Task: estimate the SOGGA result for cesium lithium nickel fluoride (CsLiNiF6) (space group P312, No. 149) (same cell size and shape as CsLiPdF6).
Answer: lowest optical phonon at the zone centre (negative if imaginary) 45.73 cm⁻¹

Q: What does DFT (r2SCAN) give for HgCdTeSe (space group R3m, No. 160)?
A: The volume is 32.2 Å³/atom.

Task: estimate the the study of a defect (r²SCAN, against HSE06's band edges) result for N replacing O (NO) in rubidium gallium oxide (RbGaO2) (space group Pbca, No. 61).
Answer: peak energy of the acceptor's emission 2.08 eV and defect's formation energy in mid-gap, under the growth that favours it 2.00 eV

Q: What does r²SCAN+rVV10 give for SrSiAs2 (space group C2/c, No. 15)?
A: The hole mass (at 2° from the normal to the bc plane) is 1.3 m_e, the hole mass (along b) is 1.7 m_e and the hole mass (at 2° from c) is 3.9 m_e.

Q: What does hybrid DFT (HSE06) give for a vacancy on the B sublattice (VB) in Na2BeB2O5 (space group C2/c, No. 15)?
A: The transition level above valence band (+2/+1) is 0.21 eV, the transition level below conduction band (+2/+1) is 6.55 eV, the transition level above valence band (+1/0) is 2.65 eV, the transition level below conduction band (+1/0) is 4.11 eV, the transition level above valence band (0/-1) is 3.04 eV and the transition level below conduction band (0/-1) is 3.72 eV.

Q: What does r²SCAN+rVV10 give for amorphous ZnO-GeO2-WO3 (26 mol% GeO2 and 20 mol% WO3, balance ZnO) (remark: a learned potential made the glass)?
A: The harmonic heat capacity (500 K) is 0.498 J/(g K) and the harmonic heat capacity (600 K) is 0.515 J/(g K).

Task: estimate the DFT (r2SCAN) result for iron boride (Fe4B3) (space group Pnma, No. 62).
Answer: magnetisation 1.65 T and spin polarisation at Fermi level -35 %

Q: What does r²SCAN with HSE06 band edges give for an aluminum contact on InGaAs2(110) (remark: this method failed a lab check: a barrier's change between two contacts on one III–V crystal; this method failed a lab check: a barrier's change between two nitrides or other such compounds on Si or Ge)?
A: The electron barrier is -0.07 eV and the hole barrier is 0.59 eV.